First-principles data

## BaSnS3 in Pnma, orthorhombic, Sn_S center, site 4c at 0.47 0.25 0.1, in the growth that favours it most
r²SCAN+rVV10 with HSE06 band edges results
charge-state +4 formation energy (EF at the VB maximum): -1.22 eV
charge-state +3 formation energy (EF at the VB maximum): -0.49 eV
charge-state +2 formation energy (EF at the VB maximum): 0.08 eV
charge-state 0 formation energy (EF at the VB maximum): 2.22 eV
charge-state -1 formation energy (EF at the VB maximum): 3.71 eV
charge-state -2 formation energy (EF at the VB maximum): 5.33 eV

## Dy3AgGeS7 in P63, hexagonal, Mg_Dy center, in the growth that favours it most
r²SCAN with HSE06 band edges results
remark: further charges may be stable
charge-state +1 formation energy (EF at the VB maximum): 1.91 eV
charge-state 0 formation energy (EF at the VB maximum): 1.68 eV
charge-state -1 formation energy (EF at the VB maximum): 2.18 eV

## Cu2ZnSnS4 in Pmn21, Zn on Cu's site, in the growth that favours it most
r²SCAN with HSE06 band edges results
remark: further charges may be stable
charge-state +1 formation energy (EF at the VB maximum): -0.16 eV

## SrIn2S4 in Fddd, Sr on In's site, site 32h at 0.09 0 0.95, in the growth that favours it most
r²SCAN+rVV10 with HSE06 band edges results
remark: further charges may be stable
charge-state +3 formation energy (EF at the VB maximum): 0.59 eV
charge-state 0 formation energy (EF at the VB maximum): 2.03 eV
charge-state -1 formation energy (EF at the VB maximum): 3.05 eV

## CuSbS3 in R-3, rhombohedral, H_i center, in the growth that favours it most
r²SCAN+rVV10 with HSE06 band edges results
remark: further charges may be stable
charge-state +1 formation energy (EF at the VB maximum): 0.10 eV

## Ga7BN8 in Cm, monoclinic, N_Ga center, site 4b at 0.27 0.25 0.51, in the growth that favours it most
r²SCAN with HSE06 band edges results
remark: further charges may be stable
charge-state 0 formation energy (EF at the VB maximum): 7.93 eV

## BiIrSe in P213, As on Se's site, in the growth that favours it most
r²SCAN with HSE06 band edges results
charge-state 0 formation energy (EF at the VB maximum): 1.12 eV
charge-state -1 formation energy (EF at the VB maximum): 1.13 eV

## rock-salt SrTe in Fm-3m, interstitial Te, in the growth that favours it most
r²SCAN+rVV10 with HSE06 band edges results
charge-state +2 formation energy (EF at the VB maximum): 1.83 eV
charge-state +1 formation energy (EF at the VB maximum): 1.80 eV
charge-state 0 formation energy (EF at the VB maximum): 2.12 eV
charge-state -1 formation energy (EF at the VB maximum): 5.03 eV
charge-state -2 formation energy (EF at the VB maximum): 7.60 eV

## Ca3Al2As4 in C2/c, monoclinic, As_Al center, in the growth that favours it most
r²SCAN with HSE06 band edges results
remark: further charges may be stable
charge-state +2 formation energy (EF at the VB maximum): 0.86 eV
charge-state +1 formation energy (EF at the VB maximum): 0.92 eV
charge-state 0 formation energy (EF at the VB maximum): 1.19 eV
charge-state -1 formation energy (EF at the VB maximum): 2.29 eV
charge-state -2 formation energy (EF at the VB maximum): 3.35 eV

## Cd2ZnSe3 in Imm2, orthorhombic, Sm_Cd center, in the growth that favours it most
r²SCAN+rVV10 with HSE06 band edges results
charge-state +1 formation energy (EF at the VB maximum): 0.05 eV
charge-state 0 formation energy (EF at the VB maximum): 1.74 eV

## YSi3N5 in P212121, orthorhombic, vanadium dopant on an Y site, in the growth that favours it most
r²SCAN with HSE06 band edges results
remark: further charges may be stable
charge-state +1 formation energy (EF at the VB maximum): 1.71 eV
charge-state 0 formation energy (EF at the VB maximum): 2.86 eV
charge-state -1 formation energy (EF at the VB maximum): 5.47 eV
charge-state -2 formation energy (EF at the VB maximum): 10.23 eV

## alpha-lithium oxide, Va_O center, in the growth that favours it most
r²SCAN with HSE06 band edges results
remark: further charges may be stable
charge-state +2 formation energy (EF at the VB maximum): -4.55 eV
charge-state +1 formation energy (EF at the VB maximum): -2.44 eV
charge-state 0 formation energy (EF at the VB maximum): 1.35 eV

## K3AlP2 in P-1, triclinic, Si_Al center, site 2i at 0.34 0.61 0.99, in the growth that favours it most
r²SCAN+rVV10 with HSE06 band edges results
remark: further charges may be stable
charge-state +1 formation energy (EF at the VB maximum): -0.73 eV
charge-state 0 formation energy (EF at the VB maximum): 0.55 eV
charge-state -1 formation energy (EF at the VB maximum): 2.22 eV

## YWN3 in C2/c, monoclinic, Va_Y center, site 4e at 0 0.71 0.25, in the growth that favours it most
r²SCAN with HSE06 band edges results
remark: further charges may be stable
charge-state +1 formation energy (EF at the VB maximum): 6.07 eV
charge-state 0 formation energy (EF at the VB maximum): 7.58 eV
charge-state -1 formation energy (EF at the VB maximum): 9.15 eV
charge-state -3 formation energy (EF at the VB maximum): 11.29 eV

## BiCuPtS3 in P212121, Pt vacancy, in the growth that favours it most
r²SCAN with HSE06 band edges results
charge-state 0 formation energy (EF at the VB maximum): 1.49 eV
charge-state -2 formation energy (EF at the VB maximum): 2.60 eV

## GaAlP2 in P-4m2, tetragonal, Ga_Al center, in the growth that favours it most
r²SCAN with HSE06 band edges results
charge-state 0 formation energy (EF at the VB maximum): 0.01 eV